Computed values

| Crystal | Symmetry | Method | Remark | Result |
|---|---|---|---|---|
| brown phase BaCuNd$_{2}$O$_{5}$ | - | r2SCAN meta-GGA | - | conventional cell volume 262.8 Å³; number of atoms in the cell 18 |
| orthorhombic Hg$_{2}$Mn$_{5}$S$_{6}$Se | Imm2, orthorhombic | r2SCAN meta-GGA | not the ground state | conventional cell volume 667.6 Å³; number of atoms in the cell 28 |
| tetragonal AgBaCuSb$_{2}$ | P4/nmm, tetragonal | r2SCAN meta-GGA | - | unit cell volume 252.2 Å³; number of formula units Z 2 |
| orthorhombic Ag$_{4}$La$_{2}$Mg$_{3}$ | Cmce, orthorhombic | r2SCAN meta-GGA | - | conventional cell volume (Z = 4) 842.4 Å³; volume per atom 23.40 Å³ |